Computed values

W2IrRhNi8 (No. 115) was studied in MACE-MPA-0 (machine-learned potential), where its volume of the conventional unit cell (Z = 1) equals 144.2 Å³.
Cd5ZnS5Se (No. 157) was studied in PBEsol+D3, where its unit cell volume equals 285.9 Å³ and its number of formula units Z equals 1.
Within HSE06 hybrid DFT, KVN2 (No. 227) is found to have a volume of the unit cell (32 atoms) of 546.5 Å³.
Within MACE-MPA-0 (machine-learned potential), Hf3Nb3C4 (No. 156) is found to have a unit cell volume of 143.2 Å³, a number of atoms in the cell of 10 and a volume per atom of 14.32 Å³.
Within DFT (PBE), LiBH4 (No. 9) is found to have a cell volume (Z = 4) of 204.2 Å³ and a volume per atom of 8.510 Å³.
SnCuO2 (No. 99) was studied in vdW-DF-cx, where its unit cell volume (Z = 1) equals 57.24 Å³.
orthorhombic LaYO3 (No. 62) was studied in r2SCAN meta-GGA, where its volume of the conventional unit cell equals 305.6 Å³, its number of formula units Z equals 4 and its volume per atom equals 15.28 Å³.
Within r2SCAN meta-GGA, Ca3Ga3Al (No. 12) is found to have a cell volume V of 677.6 Å³ and a number of atoms in the cell of 28.